First-principles data

Within DFT-LDA, ordered Zn0.5Hg0.5Te in P-4m2 (remark: doubtful: it includes the strain energy of another functional's geometry) is found to have an energy relative to the composition-weighted average of ZnTe and HgTe in their F-43m forms of 12.45 meV atom⁻¹.